Computed values

We ran derived from AMSET without the carriers' screening of phonons (r²SCAN's bands fitted to HSE06's, with spin-orbit coupling), and from the phonons' Boltzmann equation (r²SCAN+rVV10) on ordered ZnTe0.25S0.75 [Pmn21, no. 31] and found that its p-type zT_max at 600 K with κ_lat extrapolated from 300 K is 0.0467. We ran vdW-DF3-opt1 on the (001) surface of IrGe4 [Ccce] (11.4 Å film) and found that its work function Φ is 4.60 eV.